Simulation summary

1. monoclinic Na2N3F in C2/m: HSE06 hybrid DFT theoretical minimum direct band gap 5.39 eV
2. monoclinic Hg2Zn3C4N4Cl2 in Cm: HSE06 hybrid DFT theoretical minimum direct band gap 3.98 eV
3. tetragonal rubidium copper oxide (RbCuO) in I4/mmm: HSE06 hybrid DFT theoretical minimum direct band gap 2.78 eV
4. SrCa2Cl6 in Immm: HSE06 hybrid DFT theoretical minimum direct band gap 6.43 eV
5. rhombohedral Lu3SbF12 in R3: HSE06 hybrid DFT theoretical minimum direct band gap 6.81 eV
6. tetragonal platinum sulfide (PtS) in P4_2/m: HSE06 hybrid DFT theoretical minimum direct band gap 1.38 eV [experimental value: PtS (P42/mmc): band gap = 0.64 eV (thermal gap)]
7. Ni3MnO4 in R-3m: r2SCAN+U theoretical minimum direct band gap 2.84 eV
8. monoclinic thallium iron sulfide (TlFeS2) in C2/m: r2SCAN+rVV10 theoretical minimum direct band gap 1.36 eV